{"compound": "Cu2BiYO2S2", "space_group": "P4mm", "method": "r²SCAN", "bulk modulus [GPa]": 97}
{"compound": "niobium tin carbide MAX phase", "space_group": "P63/mmc", "method": "r²SCAN", "volume [Å³/atom]": 16}
{"compound": "CaNaB5O9", "space_group": "P21/c", "method": "r²SCAN", "nearest neighbours (B–O) [Å]": 1.34, "nearest neighbours (Na–O) [Å]": 2.33, "nearest neighbours (Ca–O) [Å]": 2.39}
{"compound": "V6Mo5Mn", "space_group": "Immm", "method": "r²SCAN", "electrons per atom (filled shells, V 3d)": 3.9, "band centre from the Fermi level (filled shells, V 3d) [eV]": -1.72, "electrons per atom (filled shells, Mo 4d)": 5.4, "band centre from the Fermi level (filled shells, Mo 4d) [eV]": -2.24, "electrons per atom (filled shells, Mn 3d)": 5.7, "band centre from the Fermi level (filled shells, Mn 3d) [eV]": -2.38}
{"compound": "AuSbCl6", "space_group": "P-1", "method": "r2SCAN+rVV10", "electron mass (at 2° from [110]) [m_e]": 0.38, "electron mass (at 6° from [1−10]) [m_e]": 2.0, "electron mass (at 2° from the normal to the ab plane) [m_e]": 10}
{"compound": "titanium(III) chloride", "space_group": "C2/c", "system": "at 300 K", "method": "r2SCAN+U+rVV10", "lattice thermal conductivity within one 100 nm grain (a) [W/(m K)]": 3.1, "lattice thermal conductivity within one 100 nm grain (b) [W/(m K)]": 3.1, "lattice thermal conductivity within one 100 nm grain (c) [W/(m K)]": 0.64}
{"compound": "LiF3", "space_group": "R-3m", "method": "r²SCAN", "energy above hull [meV/atom]": 102, "cohesive energy [eV/atom]": 2.56, "density [g/cm³]": 2.46}
{"compound": "Ag2PSe5", "space_group": "P1", "method": "r2SCAN+rVV10", "states at the Fermi level [per eV per atom]": 0.32}
{"compound": "HfBeCs2Se4", "space_group": "Fddd", "method": "r2SCAN+rVV10", "calculated band gap [eV]": 2.8}
{"compound": "barium copper sulfur fluoride(102) surface", "space_group": "P4/nmm", "method": "r²SCAN", "surface ionization energy [eV]": 3.1}
{"compound": "film of KDyS2(0001) (R-3m) on GaAs(111)A (F-43m), coincidence cell 3", "method": "r2SCAN+rVV10 with HSE06 band edges", "remark": "4f levels left out", "valence offset (film less substrate) [eV]": 0.595, "conduction offset (film less substrate) [eV]": 2.45}
{"compound": "amorphous Si65Ge35 oxide", "method": "r2SCAN+rVV10", "remark": "a learned potential made the glass", "density [g/cm³]": 2.758, "Young's modulus [GPa]": 62.339, "mean coordination of the cations": 4.010, "mean bond length [Å]": 1.666, "formation energy [eV/atom]": -2.524}
{"compound": "Al10Ca7", "space_group": "R-3m", "method": "r²SCAN", "width of hyperbolic range [eV]": 0.00, "mean interband ε2 from 800 to 2500 nm": 38}
{"compound": "Rh2VTa5", "space_group": "P-4m2", "method": "r²SCAN", "states at Fermi level with spin-orbit coupling [per eV per atom]": 0.43, "cohesive energy with spin-orbit coupling [eV/atom]": 6.93}
{"compound": "neodymium iodate", "space_group": "P21/c", "system": "N_O, site 4e at 0.36 0.09 0.95, in equilibrium with the phases into which the crystal would decompose", "method": "r2SCAN with HSE06 band edges", "remark": "further charges may be stable", "formation energy with Fermi level in mid gap [eV]": 4.89}
{"compound": "In2Sc4O9", "space_group": "P-3c1", "system": "Mg_Sc, site 4d at 1/3 2/3 0.31", "method": "HSE", "remark": "further charges may be stable", "transition level above valence band (0/-1) [eV]": 0.67, "transition level below conduction band (0/-1) [eV]": 4.76}
{"compound": "C15H10BrFO3S", "space_group": "P-1", "method": "r2SCAN+rVV10", "nearest neighbours (C–H) [Å]": 1.08, "nearest neighbours (C–F) [Å]": 1.34, "nearest neighbours (C–O) [Å]": 1.36, "nearest neighbours (C–C) [Å]": 1.37, "nearest neighbours (O–S) [Å]": 1.44, "nearest neighbours (C–Br) [Å]": 1.90}
{"compound": "C8H7NO4S", "space_group": "P-1", "method": "r2SCAN+rVV10", "quadrupole coupling size (S) [MHz]": 37.1, "highest NQR line (S) [MHz]": 20.7}
{"compound": "BaSnSe2F", "space_group": "P4/nmm", "method": "r2SCAN+rVV10", "absorption of a small sphere in water (400 to 700 nm) [μm²/μm³]": 11, "absorption of a small sphere in water (700 to 1350 nm) [μm²/μm³]": 7.8}
{"compound": "Bi2S3", "space_group": "R-3c", "system": "electrons", "method": "HSE06+SOC", "Seebeck coefficient at 300 K (doping 1e+18 per cm³) [μV/K]": -610, "Seebeck coefficient at 300 K (doping 1e+19 per cm³) [μV/K]": -412, "Seebeck coefficient at 300 K (doping 1e+20 per cm³) [μV/K]": -218, "Seebeck coefficient at 300 K (doping 1e+21 per cm³) [μV/K]": -61}
{"compound": "Sc4Pd15Sn", "space_group": "P4/mmm", "method": "r²SCAN", "resistivity times mean free path along worst axis [×10⁻¹⁶ Ω m²]": 22.8}
{"compound": "NbCsN2", "space_group": "Fd-3m", "method": "r²SCAN", "calculated band gap [eV]": 2.0}
{"compound": "Zn2Ti", "space_group": "P-3m1", "method": "vdW-DF3-opt2", "density of states within about 0.2 eV of the Fermi level [states/eV per atom]": 0.595}
{"compound": "Rh5PdSn3", "space_group": "P63/mcm", "method": "r²SCAN", "unscreened plasma energy of free electrons [eV]": 2.98, "least unscreened plasma energy over polarisations [eV]": 2.34, "lowest plasmon [eV]": 17.33, "plasmonic quality −ε1/ε2 at 633 nm": 0.21, "sunlight absorbed by an opaque piece [%]": 42, "daylight through a 10 nm film [%]": 28}